Simulation summary

With DFT-r2SCAN, we obtain for the Sb 3d core level of SrPtSb [P-6m2] (reference: antimony, in space group 166) a binding energy from the Fermi level of 527.25 eV, a binding energy shift of -0.95 eV, an initial state part of the shift of -1.03 eV and a screening part of the shift of 0.08 eV.

Calculations on Cu 2p core electrons in YNiCu4 [#187] (reference: copper, in space group 225) with DFT-r2SCAN yield a binding energy from the Fermi level of 932.92 eV, a binding energy shift of 0.22 eV, an initial state part of the shift of 0.39 eV and a screening part of the shift of -0.18 eV.

Calculations on S 2p3/2 core electrons in Chevrel-phase YMo6S8 with DFT-HSE06 yield a binding energy from the Fermi level of 161.10 eV.

Calculations on Pt 4f core electrons in 1T-platinum(IV) selenide [#164] (reference: platinum, in space group 225) with DFT-r2SCAN yield a binding energy from the Fermi level of 72.90 eV, a binding energy shift of 1.83 eV, an initial state part of the shift of 1.27 eV and a screening part of the shift of 0.56 eV.

With DFT-r2SCAN, we obtain for O 1s core electrons in vanadium(IV) oxide(M2) (reference: IrO2, in space group 136) a binding energy from the Fermi level of 528.87 eV, a binding energy shift of -1.13 eV, an initial state part of the shift of -1.42 eV and a screening part of the shift of 0.29 eV.